Calculated properties

formula & space group & functional & volume of the conventional unit cell (hexagonal axes, 36 atoms) [Å³] \\
\hline
lithium iodide (LiI) & R-3, #148 & DFT-HSE06 & 1594 \\